Simulation summary

compound; space group; theory; result
triclinic InGa₂As₂Sb; P1; hybrid DFT (HSE06); "cell volume 159.8 Å³; number of atoms in the cell 6; volume per atom 26.63 Å³"
trigonal PtAg₂CuIn₂; P3m1; DFT (r2SCAN); "volume of the conventional unit cell 104.3 Å³; number of atoms in the cell 6"